{"formula": "MgInGa2", "sg": "Pmmn", "xc": "r²SCAN", "number of 4p electrons per gallium atom in filled states": 2.3, "mean energy of the filled gallium 4p states measured from the Fermi level [eV]": -3.47}
{"formula": "Ti2Ir2Au", "sg": "P4/mbm", "xc": "r²SCAN", "number of 3d electrons per titanium atom in filled states": 2.8, "mean energy of the filled titanium 3d states measured from the Fermi level [eV]": -2.55, "number of 5d electrons per iridium atom in filled states": 8.0, "mean energy of the filled iridium 5d states measured from the Fermi level [eV]": -3.21, "number of 5d electrons per gold atom in filled states": 9.6, "mean energy of the filled gold 5d states measured from the Fermi level [eV]": -4.66}
{"formula": "As4FeIr3La2", "sg": "P-4m2", "xc": "r²SCAN", "number of 5d electrons per lanthanum atom in filled states": 2.2, "mean energy of the filled lanthanum 5d states measured from the Fermi level [eV]": -2.96, "number of 4f electrons per lanthanum atom in filled states": 0.2, "mean energy of the filled lanthanum 4f states measured from the Fermi level [eV]": -1.87, "number of 3d electrons per iron atom in filled states": 6.7, "mean energy of the filled iron 3d states measured from the Fermi level [eV]": -2.80}
{"formula": "Au3GeY4", "sg": "Pmm2", "xc": "r²SCAN", "number of 4p electrons per germanium atom in filled states": 3.3, "mean energy of the filled germanium 4p states measured from the Fermi level [eV]": -2.16}
{"formula": "Br6K2LiPu", "sg": "P21/c", "xc": "r2SCAN+U", "number of 3p electrons per potassium atom in filled states": 6.0, "K 3p-band center vs. VBM (occupied states) [eV]": -12.72, "number of 6d electrons per plutonium atom in filled states": 1.9, "number of 5f electrons per plutonium atom in filled states": 5.3, "Pu 5f-band center vs. VBM (occupied states) [eV]": -0.56, "number of 4p electrons per bromine atom in filled states": 5.5}
{"formula": "As3LaS6", "sg": "P21/m", "xc": "r2SCAN+rVV10", "number of 5d electrons per lanthanum atom in filled states": 1.9, "number of 4f electrons per lanthanum atom in filled states": 0.2, "La 4f-band center vs. VBM (occupied states) [eV]": -1.69, "number of 4s electrons per arsenic atom in filled states": 1.9, "As 4s-band center vs. VBM (occupied states) [eV]": -10.12, "number of 4p electrons per arsenic atom in filled states": 2.6}
{"formula": "BrCs3Mo2O7", "sg": "P63/mmc", "xc": "r²SCAN", "number of 4p electrons per bromine atom in filled states": 5.8, "Br 4p-band center vs. VBM (occupied states) [eV]": -0.09}
{"formula": "AuCuSe2Te2", "sg": "P2/c", "xc": "r²SCAN", "number of 5p electrons per tellurium atom in filled states": 4.1, "mean energy of the filled tellurium 5p states measured from the Fermi level [eV]": -3.26, "number of 4p electrons per selenium atom in filled states": 4.4, "mean energy of the filled selenium 4p states measured from the Fermi level [eV]": -3.62}
{"formula": "AsNaO5Pd", "sg": "C2/c", "xc": "r²SCAN", "number of 2p electrons per oxygen atom in filled states": 4.9, "mean energy of the filled oxygen 2p states measured from the Fermi level [eV]": -4.19}
{"formula": "Br9Cs3In2Pu", "sg": "C2/m", "xc": "r2SCAN+U", "number of 5f electrons per plutonium atom in filled states": 5.3, "mean energy of the filled plutonium 5f states measured from the Fermi level [eV]": -1.72, "number of 4p electrons per bromine atom in filled states": 5.4, "mean energy of the filled bromine 4p states measured from the Fermi level [eV]": -3.30}
{"formula": "BaMg4Y", "sg": "F-43m", "xc": "r²SCAN", "number of 5p electrons per barium atom in filled states": 6.0, "mean energy of the filled barium 5p states measured from the Fermi level [eV]": -13.74, "number of 4d electrons per yttrium atom in filled states": 2.4, "mean energy of the filled yttrium 4d states measured from the Fermi level [eV]": -0.91}
{"formula": "TaNb2Ru", "sg": "P4/mmm", "xc": "r²SCAN", "number of 5d electrons per tantalum atom in filled states": 4.0, "mean energy of the filled tantalum 5d states measured from the Fermi level [eV]": -2.02, "number of 4d electrons per niobium atom in filled states": 4.2, "mean energy of the filled niobium 4d states measured from the Fermi level [eV]": -2.42, "number of 4d electrons per ruthenium atom in filled states": 7.2, "mean energy of the filled ruthenium 4d states measured from the Fermi level [eV]": -2.95}
{"formula": "GaSi2Y2", "sg": "C2/m", "xc": "r²SCAN", "number of 3p electrons per silicon atom in filled states": 2.9, "mean energy of the filled silicon 3p states measured from the Fermi level [eV]": -3.39}
{"formula": "Sc3NiRh2Sn3", "sg": "P-62m", "xc": "r²SCAN", "number of 5s electrons per tin atom in filled states": 1.4, "mean energy of the filled tin 5s states measured from the Fermi level [eV]": -8.00, "number of 5p electrons per tin atom in filled states": 3.0, "mean energy of the filled tin 5p states measured from the Fermi level [eV]": -3.20}
{"formula": "MgS4Sc2", "sg": "Pnma", "xc": "r²SCAN", "number of 3d electrons per scandium atom in filled states": 1.5, "number of 3p electrons per sulfur atom in filled states": 5.0, "S 3p-band center vs. VBM (occupied states) [eV]": -2.09}
{"formula": "CrIr3", "sg": "P63/mmc", "xc": "r²SCAN", "number of 3d electrons per chromium atom in filled states": 5.1, "mean energy of the filled chromium 3d states measured from the Fermi level [eV]": -2.52, "number of 5d electrons per iridium atom in filled states": 7.8, "mean energy of the filled iridium 5d states measured from the Fermi level [eV]": -3.99}